Computed values

crystal & space group & functional & unit cell volume [Å³] & number of atoms in the cell \\
\hline
Ba$_{5}$Sb$_{3}$ & No. 193 & r2SCAN+rVV10 & 678.2 & 16 \\